Computed values

AgPd(BF4)F2 (P1)
functional: r²SCAN shifted to the HSE06 gap
static refractive index n(0): 1.67
high-frequency dielectric constant: 2.77
index of refraction at 589 nm: 1.74
birefringence in the long-wavelength limit: 0.220
589 nm birefringence: 0.301
Abbe number (ν_d): 8.4

Ba5Fe3F19 (I4/m)
functional: r²SCAN+U shifted to the HSE06 gap
static refractive index n(0): 1.55
high-frequency dielectric constant: 2.39
index of refraction at 589 nm: 1.56
birefringence in the long-wavelength limit: 0.002
589 nm birefringence: 0.002
Abbe number (ν_d): 59

Rb3Sr2PaS6 (C2/m)
functional: r²SCAN+rVV10 shifted to the HSE06 gap
static refractive index n(0): 2.04
high-frequency dielectric constant: 4.16
index of refraction at 589 nm: 2.12
birefringence in the long-wavelength limit: 0.045
589 nm birefringence: 0.056
Abbe number (ν_d): 16

PbCuMn2Cl8 (Cmmm)
functional: r²SCAN+U+rVV10 shifted to the HSE06 gap
static refractive index n(0): 2.04
high-frequency dielectric constant: 4.16
index of refraction at 589 nm: 2.28
birefringence in the long-wavelength limit: 0.283
589 nm birefringence: 0.637
direct absorption edge (α = 1 μm⁻¹): 1.67 eV

Cs2ZnCrS4 (Fddd)
functional: r²SCAN+rVV10 shifted to the HSE06 gap
static refractive index n(0): 2.11
high-frequency dielectric constant: 4.44
index of refraction at 589 nm: 2.28
birefringence in the long-wavelength limit: 0.163
589 nm birefringence: 0.197
direct absorption edge (α = 1 μm⁻¹): 2.46 eV

Hf2Ni2InBi (I-42d)
functional: r²SCAN shifted to the HSE06 gap + spin-orbit coupling
static refractive index n(0): 4.66
high-frequency dielectric constant: 21.7
index of refraction at 589 nm: 4.57
birefringence in the long-wavelength limit: 0.022
589 nm birefringence: 0.186
direct absorption edge (α = 1 μm⁻¹): 0.78 eV

C14H13N5O2S (P-1)
functional: r²SCAN+rVV10 shifted to the HSE06 gap
static refractive index n(0): 1.91
high-frequency dielectric constant: 3.63
index of refraction at 589 nm: 2.08
birefringence in the long-wavelength limit: 0.545
589 nm birefringence: 0.768
direct absorption edge (α = 1 μm⁻¹): 2.31 eV

KGdF4 (Pnma)
functional: r²SCAN shifted to the HSE06 gap
static refractive index n(0): 1.49
high-frequency dielectric constant: 2.23
index of refraction at 589 nm: 1.50
birefringence in the long-wavelength limit: 0.009
589 nm birefringence: 0.009
Abbe number (ν_d): 120

SrVO2(PO4) (P21/c)
functional: r²SCAN shifted to the HSE06 gap
static refractive index n(0): 1.91
high-frequency dielectric constant: 3.64
index of refraction at 589 nm: 1.96
birefringence in the long-wavelength limit: 0.125
589 nm birefringence: 0.141
Abbe number (ν_d): 24

Pb2(HF2)(PF6)F2 (P-1)
functional: r²SCAN shifted to the HSE06 gap + spin-orbit coupling
static refractive index n(0): 1.63
high-frequency dielectric constant: 2.66
index of refraction at 589 nm: 1.65
birefringence in the long-wavelength limit: 0.041
589 nm birefringence: 0.043
Abbe number (ν_d): 46

Ba3Se2Br2 (C2/m)
functional: r²SCAN+rVV10 shifted to the HSE06 gap
static refractive index n(0): 1.91
high-frequency dielectric constant: 3.63
index of refraction at 589 nm: 1.98
birefringence in the long-wavelength limit: 0.057
589 nm birefringence: 0.071
Abbe number (ν_d): 17

LiLa2AsO6 (C2/m)
functional: r²SCAN shifted to the HSE06 gap
static refractive index n(0): 2.04
high-frequency dielectric constant: 4.15
index of refraction at 589 nm: 2.07
birefringence in the long-wavelength limit: 0.029
589 nm birefringence: 0.031
Abbe number (ν_d): 44

BaHCl3 (P21/c)
functional: r²SCAN+rVV10 shifted to the HSE06 gap
static refractive index n(0): 1.72
high-frequency dielectric constant: 2.97
index of refraction at 589 nm: 1.75
birefringence in the long-wavelength limit: 0.134
589 nm birefringence: 0.143
Abbe number (ν_d): 46

Cs2NiP2 (Cmcm)
functional: r²SCAN+rVV10 shifted to the HSE06 gap
static refractive index n(0): 2.57
high-frequency dielectric constant: 6.60
index of refraction at 589 nm: 3.13
birefringence in the long-wavelength limit: 0.341
589 nm birefringence: 0.777
direct absorption edge (α = 1 μm⁻¹): 2.02 eV

C13H9ClCu2N4 (P-1)
functional: r²SCAN+rVV10 shifted to the HSE06 gap
static refractive index n(0): 1.97
high-frequency dielectric constant: 3.88
index of refraction at 589 nm: 2.09
birefringence in the long-wavelength limit: 0.580
589 nm birefringence: 0.742
Abbe number (ν_d): 8.4

CsKNa2Li12Si4O16 (I4/m)
functional: r²SCAN shifted to the HSE06 gap
static refractive index n(0): 1.60
high-frequency dielectric constant: 2.57
index of refraction at 589 nm: 1.62
birefringence in the long-wavelength limit: 0.010
589 nm birefringence: 0.011
Abbe number (ν_d): 66